DFT results

Crystal & Space group & Case & Theory & Result \\
\hline
Ag5Ir & Cmmm, #65 & - & PBEsol & lowest Γ-point phonon frequency excluding acoustic modes (imaginary reported as negative) 99.17 cm^-1 \\
ThZnLi2Te4 & P2/m, #10 & - & PBEsol & lowest Γ-point phonon frequency excluding acoustic modes (imaginary reported as negative) -42.79 cm^-1 \\
Mg2HfO4 & Fd-3m & at 12 GPa & PBEsol & lowest Γ-point phonon frequency excluding acoustic modes (imaginary reported as negative) 130.0 cm^-1; direction-averaged lattice contribution to the thermal conductivity at room temperature 21.75 W m⁻¹ K⁻¹; κl,avg (300 K, no isotope scattering) 22.18 W m⁻¹ K⁻¹ \\
MgSc2Pd3 & P4/mmm & +3.6% uniaxial strain along [110] & PBEsol & lowest Γ-point phonon frequency excluding acoustic modes (imaginary reported as negative) 76.58 cm^-1 \\